DFT results

BLYP+U run on aluminum orthovanadate (space group F-43m) finished: unit cell volume (Z = 4) = 522.3 Å³
r2SCAN run on calcium pyrotantalate (space group Cmcm) finished: conventional cell volume = 587.8 Å³, number of formula units Z = 4